Crystal	Symmetry	Theory	Remark	Result
orthorhombic BeZn4S4Se	Imm2	PET-OMat-S (machine-learned potential)	-	volume of the conventional unit cell 392.2 Å³; number of atoms in the cell 20; volume per atom 19.61 Å³
HfZrO4	Pc	DFT-PBE	-	unit cell volume (12 atoms) 142.2 Å³
monoclinic LiAgAu2Ti2O6	C2/m	DFT (r2SCAN)	-	cell volume 292.8 Å³; number of atoms in the cell 24
monoclinic In3AlN3As	Cm	DFT (r2SCAN)	-	conventional cell volume 266.9 Å³; number of formula units Z 2; volume per atom 16.68 Å³
triclinic C12H13N5O2	P-1	r²SCAN+rVV10	-	cell volume (Z = 2) 573.4 Å³
MgCu2O3	Pmmn	DFT-PBEsol	-	volume of the conventional unit cell (Z = 2) 119.6 Å³
trigonal LaYAl2O6	P-3m1	DFT-PBEsol	-	unit cell volume (Z = 1) 124.9 Å³
triclinic V3Cl5F	P-1	r²SCAN+U+rVV10	-	unit cell volume 361.1 Å³; number of atoms in the cell 18
HfTiNi2Si2	Amm2	SevenNet-l3i5 (machine-learned potential)	doubtful: it relaxed to a cell whose proportions differ from the given one's by over 8%	cell volume 173.2 Å³; number of formula units Z 2
rhombohedral Mg3Zn2Se2Te3	R3m	DFT (r2SCAN)	-	unit cell volume (hexagonal axes, 30 atoms) 865.5 Å³
Y8As3PSe4	R-3m	DFT (r2SCAN)	-	cell volume V (hexagonal axes) 1160 Å³; number of atoms in the cell 48; volume per atom 24.16 Å³
trigonal Nb4CN3	P-3m1	DFT-PBEsol	-	unit cell volume (Z = 1) 84.47 Å³